| crystal | symmetry | system | functional | remark | result |
|---|---|---|---|---|---|
| Ta6NbRu2 | C2/m | - | DFT-r2SCAN | - | calculated band gap with spin-orbit coupling 0.00 eV |
| FeGe₂Y | Pnma | - | DFT-r2SCAN | - | largest spin moment within a sphere 2.53 μB; mean spin splitting in the top 1 eV of filled states 0.067 eV; mean spin splitting in the bottom 1 eV of empty states 0.056 eV; largest spin polarisation of a current 17 %; best other order less best altermagnet 38 meV per magnetic atom |
| P₁₄SnZn | Pnma | conduction electrons | DFT-HSE06 | - | highest power factor over relaxation time (300 K) 18 ×10¹⁰ W/(m K² s); highest power factor over relaxation time (600 K) 32 ×10¹⁰ W/(m K² s); highest power factor over relaxation time (900 K) 46 ×10¹⁰ W/(m K² s) |
| GaS₈Ti₅ | C2/m | - | DFT-r2SCAN | - | band centre from the Fermi level (filled shells, S 3p) -4.10 eV |
| PaSe₆Tl₈ | R3̄ | - | r2SCAN+rVV10 | - | magnetisation 0.024 T |
| In0.25Ga0.75As0.3125P0.6875/In0.1875Al0.8125P on GaAs(001) | - | - | HSE06 + spin-orbit coupling | - | electron barrier from the first layer into the second -0.254 eV; hole barrier from the first layer into the second 0.585 eV; calculated first layer's gap 1.71 eV; calculated second layer's gap 2.04 eV |
| BaGa₂O₇Sb₂ | R32 | positive charge carriers (holes) | HSE06 + spin-orbit coupling | - | Seebeck coefficient at 600 K (doping 1e+18 per cm³) 679 μV/K; Seebeck coefficient at 600 K (doping 1e+19 per cm³) 482 μV/K; Seebeck coefficient at 600 K (doping 1e+20 per cm³) 290 μV/K; Seebeck coefficient at 600 K (doping 1e+21 per cm³) 137 μV/K |
| ordered BaSe₁.₅S₀.₅ | P1 | - | DFT-r2SCAN | - | energy of formation -1.64 eV per atom |
| NbPd₂ | Immm | - | DFT-r2SCAN | - | permittivity at 633 nm (ε1) 3.1; permittivity at 633 nm (ε2) 24 |
| BaP₂Rh₄ | P4₂/mnm | - | DFT-r2SCAN | - | shear modulus 45.9 GPa; Young's modulus 125 GPa; Poisson ratio 0.37; density 8.87 g/cm³; hydrostatic bulk modulus 152 GPa; universal anisotropy index 3.3 |
| RbAuH4 | C2/c | - | DFT-r2SCAN | - | energy of formation -0.17 eV per atom |
| Al₂Te₃ | I4₁md | - | PET-MAD-S 1.6+D3(BJ) (machine-learned potential) | - | volume 34.6 Å³ per atom |
| chalcopyrite AgAlSe₂ | - | substitutional strontium on the silver site (Sr_{Ag}) | r2SCAN with HSE06 band edges | further charges may be stable | transition level above valence band (+1/0) 2.27 eV; transition level below conduction band (+1/0) 0.03 eV |
| YMo2Al4 | I4/mmm | - | DFT-PBEsol | without LO-TO splitting | top optical phonon 400 cm⁻¹ |
| AuBaNaSeTe | P2 | uniaxial strain ε = -1.6% along [010] | DFT-r2SCAN | - | longest distance from Na to its first shell of neighbours 3.359 Å; mean transverse strain 0.642 % |
| K2OsO2F4 | C2/m | - | DD-r2SCANH | - | calculated band gap 5.71 eV |
| CdP4 | P21/c | at 300 K | DFT-r2SCAN | - | lattice thermal conductivity 1.2 W/(m K); isotopically pure lattice thermal conductivity 1.2 W/(m K); lattice thermal conductivity in 100 nm grains 1.1 W/(m K); lattice thermal diffusivity 0.69 mm²/s; isochoric heat capacity 1.73 MJ/(m³ K); heat capacity weighted anharmonic linewidth percent of frequency 5.5 |
| vanadium nitride (100) [Fm3̄m] with an aluminum(100) [Fm3̄m] overlayer | - | - | r2SCAN+rVV10 | - | work of separation 1.96 J/m²; shortest distance across 1.94 Å; contact potential 0.706 eV |
| LaScSi | P4/nmm | - | mBEEF | - | energy of formation -0.61 eV per atom |
| CaMgSn | P2₁/m | - | DFT-r2SCAN | - | elastic constant (C44) 37.6 GPa; elastic constant (C55) 35.1 GPa; elastic constant (C66) 38.2 GPa; elastic constant (C15) -1.4 GPa; elastic constant (C25) 0.7 GPa; elastic constant (C35) 0.2 GPa |
| AsBa₂Sb₂ | Immm | - | r2SCAN+rVV10 | - | calculated band gap 0.00 eV |
| Cu₂Hg₂O₅ | I4₁/a | - | r2SCAN+rVV10 | - | volume 12.9 Å³ per atom |
| CuPt-ordered In₀.₅Ga₀.₅P | R3m | - | DFT-r2SCAN | - | electron Frohlich coupling 0.130; electron polaron binding 5.8 meV; electron polaron mass 0.11 m_e; hole Frohlich coupling 0.248; hole polaron binding 11 meV; hole polaron mass 0.40 m_e |
| CsOH·3H2O | P21/c | interstitial Li | r2SCAN+rVV10 with HSE06 band edges | further charges may be stable | zero phonon line (hole capture at charge 0) 6.27 eV; relaxation energy (hole capture at charge 0) 2.46 eV; emission peak if radiative (hole capture at charge 0) 3.81 eV; emission width at 300 K (hole capture at charge 0) 1.16 eV |